Calculated properties

r2SCAN+rVV10 run on Fr2AgCmCl6 (Fm-3m, cubic) finished: maximum chlorine nuclear quadrupole resonance (NQR) frequency = 5.31 MHz
r2SCAN+rVV10 run on SnMgRb2Cl6 (Fm-3m, cubic) finished: maximum chlorine nuclear quadrupole resonance (NQR) frequency = 7.91 MHz
r2SCAN+rVV10 run on BiLi2RbI6 (R-3, rhombohedral) finished: maximum iodine nuclear quadrupole resonance (NQR) frequency = 156 MHz
r2SCAN meta-GGA run on Ga6FeY4Ge6 (Im-3m, cubic) finished: maximum gallium nuclear quadrupole resonance (NQR) frequency = 12.2 MHz, germanium electric field gradient (V_zz) = 1.05 ×10²¹ V/m², quadrupole asymmetry parameter for germanium = 0.00, abs(C_Q) for Ge = 4.98 MHz, maximum germanium nuclear quadrupole resonance (NQR) frequency = 0.831 MHz